Task: estimate the r2SCAN with HSE06 band edges result for a Cu-for-Ba substitution (Cu(Ba)) in tetragonal perovskite barium titanate (remark: By its imaginary polar vibration the perfect crystal would distort at 0 K, and these numbers are for the undistorted form).
Answer: ZPL of the conduction-band-to-defect transition (initial charge state +1) 1.93 eV, E_rel (e⁻ capture at q = +1) 1.03 eV, mean phonon energy of the q → q − 1 electron-capture transition with q = +1 71 meV, lower-bound Huang-Rhys factor for capture of an electron by the defect with charge +1 14.5, classical NMP barrier (e⁻ capture, initial charge state +1) 0.20 eV and emission maximum assuming radiative electron capture by a center of charge +1 0.91 eV

Q: What does r2SCAN+rVV10 with HSE06 band edges give for a film of M-NdNbO₄ (221̄) on trigonal La₂O₃ (0001) (remark: 4f levels left out)?
A: The VBO (NdNbO₄ − La₂O₃) is -0.55 eV and the CBO (NdNbO₄ − La₂O₃) is -0.64 eV.

Task: estimate the r2SCAN result for PZr₂ in Pnma.
Answer: C_abs/V of a small sphere in water (400–700 nm) 15 μm²/μm³ and C_abs/V of a small sphere in water (700–1350 nm) 4.7 μm²/μm³

Q: What does r2SCAN+rVV10 give for In₂Li₂Se₆Si in Cc?
A: The second-order elastic constant C44 is 15.5 GPa, the second-order elastic constant C55 is 18.3 GPa, the second-order elastic constant C66 is 17.9 GPa, the second-order elastic constant C15 is -3.5 GPa, the second-order elastic constant C25 is -1.4 GPa and the second-order elastic constant C35 is -2.5 GPa.

Q: What does GLLB-SC give for Be₂Hg₂STe₃ in Pmm2?
A: The directionally averaged hole effective mass (harmonic mean) is 0.174 m0.

Task: estimate the r2SCAN+rVV10 with HSE06 band edges result for Fm-3m CeO2(110) on Pm-3m KTaO3(110).
Answer: VBO (CeO₂ − KTaO₃) 1.25 eV and CBO (CeO₂ − KTaO₃) 1.30 eV

Q: What does r2SCAN give for CrK₂N₄V in I4̄?
A: The magnetization M is 0.12 Bohr magnetons per atom.

Q: What does r2SCAN+rVV10 give for PuRbTe₄ in P4/nbm?
A: The magnetization M is 0.00 Bohr magnetons per atom.

Q: What does r2SCAN+rVV10 give for AsFRa in Cmcm?
A: The calculated SOC-corrected band gap is 0.00 eV.

Q: What does r2SCAN+rVV10 give for PaPb₃Se₆Tl₂ in C2/m?
A: The depth of the other spin channel's band edge below the valence band maximum is 0.86 eV and the E_CBM(opposite spin) − E_CBM is 0.09 eV.

Q: What does r2SCAN with HSE06 band edges give for a N-for-O substitution (N(O)) in BaGaNdO₄ in P2₁2₁2₁ (site 4a at 0.16 0.75 0.47) (remark: 4f levels left out)?
A: The (+3/+2) level relative to the valence band maximum is 0.82 eV, the (+3/+2) level's depth below the conduction band minimum is 4.66 eV, the (0/-1) level relative to the valence band maximum is 2.21 eV and the (0/-1) level's depth below the conduction band minimum is 3.26 eV.

Q: What does r2SCAN with HSE06 band edges give for a vacancy on the Se sublattice (V(Se)) in Mg₂OSe in Pmmn (in the growth that favours it most)?
A: The defect formation energy with EF halfway between the VBM and CBM is 1.04 eV.

Task: estimate the r2SCAN result for Ba₂Ge₂In₃ in C2/m.
Answer: second-order elastic constant C44 21.5 GPa, second-order elastic constant C55 11.0 GPa, second-order elastic constant C66 19.4 GPa, second-order elastic constant C15 -11.5 GPa, second-order elastic constant C25 -1.6 GPa and second-order elastic constant C35 -2.5 GPa

Task: estimate the r2SCAN result for anticotunnite lithium oxide.
Answer: G 50.4 GPa, elastic modulus 125 GPa, Poisson's ratio 0.24, crystal density 2.19 g cm⁻³, K 79.7 GPa and universal anisotropy index A^U 1.3
Experimentally, it has a bulk modulus of 188 GPa (anti-cottunite). Experimentally, Li2O (Fm-3m) has a Young's modulus of 140 GPa (ceramic) and a density of 2.01 g/cm³ (288 to 293 K).

Q: What does r2SCAN give for Ca2MnPt4Si3 in P-4m2?
A: The maximum ρλ over the transport axes is 91.0 ×10⁻¹⁶ Ω m².

Task: estimate the r2SCAN result for the Ca₂InIr₂Sn₃ (010) surface in Cm (terminated by Ca2InIr2Sn3 over Ca2InIr2Sn3).
Answer: electron work function 4.04 eV